DFT results

LuHfGe4 in #6 was studied in PET-OMAD-S (machine-learned potential), where its lowest q = 0 optical phonon frequency ν_opt (minus sign if imaginary) equals 81.82 cm^-1. CsCrTeO6 in #149 was studied in r²SCAN, where its magnetization M equals 0.00 μB/atom. C26H20B2F8N8Pd in P-1 was studied in r2SCAN+rVV10, where its formation energy per atom equals -0.46 eV per atom. Within HSE, the (10-10) face of La2Cu3Al in #194 (14.4 Å film) is found to have a computed band gap of 0.00 eV.